First-principles data

Within HSE06 hybrid DFT, CsNiO2 (space group C2/c) is found to have a calculated band gap of 3.25 eV.

Ni3Bi2Te2 (space group C2/m) was studied in r2SCAN+rVV10, where its 3d-projected local density of states at the Fermi level per eV per nickel atom equals 0.59, its 6s-projected local density of states at the Fermi level per eV per bismuth atom equals 0.014, its 6p-projected local density of states at the Fermi level per eV per bismuth atom equals 0.48, its 5s-projected local density of states at the Fermi level per eV per tellurium atom equals 0.017 and its 5p-projected local density of states at the Fermi level per eV per tellurium atom equals 0.48.

A La substitutional on Hg (La_Hg) in HgGa4As4Se (space group R3m) was studied in r2SCAN+rVV10 with HSE06 band edges, where its E(+/0) - E_VBM equals 0.98 eV and its E_CBM - E(+/0) equals 0.00 eV.

Within r2SCAN meta-GGA, a CaTi/a-HfO2 gate stack (remark: a learned potential made the glass) is found to have an electrode work function (WF) after interface cleavage of 2.845 eV and an unrelaxed work of separation of 3.063 J/m2.